First-principles data

C₁₆H₁₀Cl₄O₆Zn (space group P1̄), Vac(O), site 2i at 0.17 0.54 0.57, in equilibrium with the phases into which the crystal would decompose | r2SCAN+rVV10 with HSE06 band edges (remark: Its formation energy is below zero at every Fermi level, so either the crystal takes up this defect in bulk, or a competing phase that would limit it isn't listed) | formation energy with Fermi level in mid gap: -0.32 eV